Simulation summary

Task: estimate the DFT-r2SCAN result for TaSi (space group Immm).
Answer: reflectance at a wavelength of 450 nm 48 %, reflectance at a wavelength of 550 nm 50 %, reflectance at a wavelength of 633 nm 53 % and reflectance at a wavelength of 650 nm 53 %

Task: estimate the DFT-HSE06 result for a V_{Si} center in Cu2CdSiSeS3 (space group Cm, monoclinic).
Answer: E(+2/+1) - E_VBM 0.57 eV, E_CBM - E(+2/+1) 1.52 eV, E(-1/-2) - E_VBM 1.21 eV and E_CBM - E(-1/-2) 0.87 eV

Task: estimate the r²SCAN with spin–orbit coupling result for valence-band holes in barium calcium carbonate (space group P2_1/m, monoclinic).
Answer: thermoelectric power at 300 K and a carrier density of 1e+18 cm⁻³ 649 μV/K, thermoelectric power at 300 K and a carrier density of 1e+19 cm⁻³ 451 μV/K, thermoelectric power at 300 K and a carrier density of 1e+20 cm⁻³ 256 μV/K and thermoelectric power at 300 K and a carrier density of 1e+21 cm⁻³ 82 μV/K

Task: estimate the rVV10 result for In4SSeTe4 (space group Pm, monoclinic).
Answer: lowest optical-branch frequency at the BZ center (negative for an imaginary mode) 11.92 cm-1

Q: What does DFT-r2SCAN give for magnesium boron nitride (space group P6_3cm, hexagonal)?
A: The density is 2.41 g/cm^3, the energy relative to the most stable decomposition products is 16 meV/atom and the cohesive energy is 4.71 eV/atom.
In experiments on Mg3BN3 (hexagonal, Mg3BN3(I), low-pressure phase, P63/mmc), the density is 2.4 g/cm³ (calculated from lattice parameters).

Q: What does r²SCAN+rVV10 give for SrAg2Te2 (space group P-3m1, trigonal)?
A: The in-plane (ab) hole effective mass is 0.42 m_0 and the hole effective mass along [001] is 0.77 m_0.

Q: What does r²SCAN+D4 give for AgCuAsO4 (space group I-4, tetragonal)?
A: The maximum local spin moment is 0.638 Bohr magnetons.

Q: What does DFT-r2SCAN give for LaMgPdCu (space group R3m, rhombohedral)?
A: The volume-normalized absorption cross section of a small nanosphere in water (400–700 nm) is 25 μm²/μm³ and the volume-normalized absorption cross section of a small nanosphere in water (700–1350 nm) is 5.3 μm²/μm³.

Task: estimate the DFT-r2SCAN result for Y3MnGa3Ge2 (space group P-62m, hexagonal).
Answer: Bader volume averaged over Y sites 16.0 Å^3, Bader volume averaged over Mn sites 16.7 Å^3, Bader volume averaged over Ga sites 20.3 Å^3 and Bader volume averaged over Ge sites 26.1 Å^3

Q: What does DFT-r2SCAN give for IrSn (space group P6/mmm, hexagonal)?
A: The ε_1 at 633 nm is 11 and the imaginary part of the dielectric function at 633 nm is 11.

Task: estimate the HSE06 with spin–orbit coupling result for Ca3Rh(CN)3 (space group P6_3/m, hexagonal).
Answer: intrinsic electrical conductivity in the a direction divided by the relaxation time at 900 K 0.0066 ×10¹⁸ per Ω m s and intrinsic c-axis conductivity per unit relaxation time (σ_c/τ) at T = 900 K 0.0028 ×10¹⁸ per Ω m s

Q: What does HSEsol give for Ag3AuO2 (space group R-3m, rhombohedral)?
A: The calculated lowest direct band-gap energy E_dir is 1.532 eV.

Task: estimate the r²SCAN+U result for MgV3(SO4)6 (space group P1).
Answer: Curie temperature T_C 31 K, magnetic transition temperature from mean-field theory (MFT) 55 K, Weiss constant θ 40 K, total magnon bandwidth W_mag 46 meV, stiffness constant D in the magnon dispersion E = Dq² 53 meV Å² and exchange stiffness A 0.24 pJ/m

Task: estimate the DFT-r2SCAN result for α-bismuth triborate.
Answer: net magnetic moment μ 0.00 μB per atom

Q: What does DFT-r2SCAN give for hole self-trapping in HZO (space group Cmmm, orthorhombic)?
A: The E_ST is 0.34 eV, the level position above the VBM is 1.58 eV, the distortion energy E_dist is 1.24 eV and the migration barrier is 0.30 eV.

Q: What does DFT-r2SCAN give for Sc6PdBi2 (space group P-62m)?
A: The local magnetic moment on Pd is 0.12 Bohr magnetons and the local magnetic moment on Bi is -0.04 Bohr magnetons.